First-principles data

Q: What does PBEsol+DMFT give for T′-La$_2$CuO$_4$ (space group I4/mmm) (+1.6% (100) biaxial strain, out-of-plane dimension fixed)?
A: The electronic specific heat coefficient is 2.373 mJ/(mol K²).

Q: What does PBEsol+DMFT give for Rh$_4$CoAl$_5$ (space group P4/mmm)?
A: The electronic specific heat coefficient is 7.81 mJ/(mol K²).

Q: What does PBEsol+DMFT give for TiAl (space group Fd$\bar{3}$m)?
A: The electronic specific heat coefficient is 11.186 mJ/(mol K²).

Task: estimate the PBEsol+DMFT result for Ti$_2$AuB$_2$ (space group Cmmm).
Answer: electronic specific heat coefficient 4.715 mJ/(mol K²)

Q: What does PBEsol+DMFT give for V$_2$Si (space group I4/mcm) (in the Mo$_2$Si lattice)?
A: The electronic specific heat coefficient is 11.121 mJ/(mol K²).

Task: estimate the PBEsol+DMFT result for the (100) face of TaPd (space group P4/nmm) (4.9 Å slab).
Answer: electronic specific heat coefficient 3.500 mJ/(mol K²)

Task: estimate the PBEsol+DMFT result for Ca2PdCuN2 (space group Pmmm).
Answer: electronic specific heat coefficient 12.372 mJ/(mol K²)

Q: What does PBEsol+DMFT give for the (110) face of VMoFe$_2$ (space group P4/mmm) (5.8 Å slab)?
A: The electronic specific heat coefficient is 24.644 mJ/(mol K²).

Task: estimate the PBEsol+DMFT result for MnB$_4$ (space group Pnnm) (-1.5% strain applied along the [001] axis).
Answer: electronic specific heat coefficient 8.090 mJ/(mol K²)

Task: estimate the PBEsol+DMFT result for Rh$_2$IrSb (space group I4/mmm) (in the Rh$_2$CoSb lattice).
Answer: electronic specific heat coefficient 19.588 mJ/(mol K²)

Q: What does PBEsol+DMFT give for Rh$_4$Al (space group I4/m)?
A: The electronic specific heat coefficient is 17.395 mJ/(mol K²).

Q: What does PBEsol+DMFT give for Co$_4$Ni (space group Immm)?
A: The electronic specific heat coefficient is 78.25 mJ/(mol K²).

Q: What does PBEsol+DMFT give for rock-salt NbC (space group Fm-3m)?
A: The electronic specific heat coefficient is 1.824 mJ/(mol K²).
In the lab, it shows a Sommerfeld coefficient of 2.84 mJ/(mol K²) (nearly stoichiometric, composition closest to 1:1).

Task: estimate the PBEsol+DMFT result for SmTiGe (space group I4/mmm).
Answer: electronic specific heat coefficient 18.219 mJ/(mol K²)

Q: What does PBEsol+DMFT give for Co$_5$Ge$_3$ (space group P6$_3$/mcm)?
A: The electronic specific heat coefficient is 59.656 mJ/(mol K²).

Task: estimate the PBEsol+DMFT result for TiZr$_2$Zn$_3$ (space group P4/mmm).
Answer: electronic specific heat coefficient 2.970 mJ/(mol K²)

Q: What does PBEsol+DMFT give for MoIr2Co (space group Ama2) (+3% uniaxial strain along [100])?
A: The electronic specific heat coefficient is 12.140 mJ/(mol K²).

Q: What does PBEsol+DMFT give for ZrMnGe (space group P$\bar{6}$2m) (in the TaMnGe lattice)?
A: The electronic specific heat coefficient is 14.070 mJ/(mol K²).

Q: What does PBEsol+DMFT give for BaSrRhO$_3$ (space group C2/m)?
A: The electronic specific heat coefficient is 8.238 mJ/(mol K²).

Task: estimate the PBEsol+DMFT result for FePdSb4 (space group P21/c).
Answer: electronic specific heat coefficient 10.590 mJ/(mol K²)

Task: estimate the PBEsol+DMFT result for δ′-Ti$_2$N.
Answer: electronic specific heat coefficient 3.957 mJ/(mol K²)

Q: What does PBEsol+DMFT give for beta-CoGa (under +6.75% shear between [001] and [110])?
A: The electronic specific heat coefficient is 3.736 mJ/(mol K²).

Q: What does PBEsol+DMFT give for AuPd$_2$ (space group I4/mmm)?
A: The electronic specific heat coefficient is 9.417 mJ/(mol K²).

Task: estimate the PBEsol+DMFT result for the (001) face of Ru$_2$O$_5$ (space group C2/m) (9.7 Å slab).
Answer: electronic specific heat coefficient 20.608 mJ/(mol K²)